| crystal | symmetry | case | method | remark | result | lab value |
|---|---|---|---|---|---|---|
| CdSO4 | No. 63 | - | PET-OMAD-S (machine-learned potential) | - | min. optical phonon freq. at Γ (imag. as negative) 46.50 1/cm; average linear thermal expansion coefficient at 300 K 8.995 ppm/K; mean Gruneisen parameter ⟨γ⟩ (300 K) 0.688; Cp at 300 K 103.02 J/(mol K); S_298.15 126.30 J/(mol K) | CdSO4 (orthorhombic, Pmn21): standard entropy 123 J/(mol K) (298 K); CdSO4 (α): heat capacity 99.6 J/(mol K) (298 K) |
| La2Rh3CuSn4 | P-4m2 | - | r2SCAN meta-GGA | - | E_hull 27 meV atom⁻¹; cohesion energy 4.83 eV/atom; DOS at the Fermi level 0.67 per eV per atom; Sommerfeld parameter γ from the bare DOS at EF 15.7 mJ/(mol K²); density 8.53 g/cm3; SOC-corrected formation energy -0.715 eV/atom | - |
| Rb2PbSe2 | No. 14 | - | a learned potential, harmonic, on a structure that the potential relaxed and DFT didn't | - | ω_upper/ω_lower of the lowest phonon gap (MLIP, 1 if none) 1.08; vibrational zero-point energy calculated with a machine learning force field 16.2 meV atom⁻¹; harmonic lattice entropy at 298 K from ML force field phonons 255.0 J/(mol K) | - |
| Mg2Ru2Sn | - | slab cut parallel to the (100) plane, about 10 Å thick (on the ordered crystal's own axes), with Zn for the outermost Mg | PBEsol+DMFT | - | Sommerfeld coefficient γ 23.185 mJ/(mol K²) | - |
| Cu4MoO5 | No. 82 | - | PET-MAD, harmonic, at constant volume, on a structure that the potential relaxed and DFT didn't | - | harmonic heat capacity at 298 K by a learned potential 201 J/(mol K) | - |
| PdZnO2 | No. 166 | - | PBEsol+DMFT | - | Sommerfeld coefficient γ 6.500 mJ/(mol K²) | - |
| Si64N26C10 glass (2.445 g/cm3) | - | - | r²SCAN+rVV10 | a learned potential made the glass | vibrational entropy S_vib at 300 K 1.73 k_B per atom; energy of zero-point motion 86.5 meV atom⁻¹ | - |
| Rb2In3 | No. 139 | - | r2SCAN meta-GGA | - | lattice vibrational entropy at 50 K 76.5 J/(mol K); lattice vibrational entropy at 100 K 146.0 J/(mol K); lattice vibrational entropy at 200 K 227.0 J/(mol K); lattice vibrational entropy at 298 K 275.5 J/(mol K); lattice vibrational entropy at 600 K 362.0 J/(mol K); lattice vibrational entropy at 1000 K 426.0 J/(mol K) | - |